Computed values

TlPb2SbTe4 [Cmmm] was studied in r2SCAN+rVV10, where its total spin moment per formula unit equals 0.00 μB.
Within r2SCAN+U, PuTa4O11 [P6_322] is found to have a total spin moment per formula unit of 6.00 μB.